Crystal; Space group; Functional; Result
Ba2HfS4; I4/mmm, tetragonal; r2SCAN+rVV10; static dielectric constant 28.5
LiScAsH; P-6m2; GGA-PBE; volume 12.8 Å³/atom